Computed values

formula & space group & case & theory & PBEsol harmonic phonon heat capacity C$_V$ at 298 K [J/(mol K)] & experiment \\
\hline
gamma-sodium molybdate (Na2MoO4) & - & element: Na & PBEsol, harmonic, at constant volume & 138.6 & Na2MoO4 (Fd-3m): heat capacity 141.5 J/(mol K) (296.35 K) \\
Ca2ReH6 & Fm-3m & element: H & PBEsol, harmonic, at constant volume & 129.6 & - \\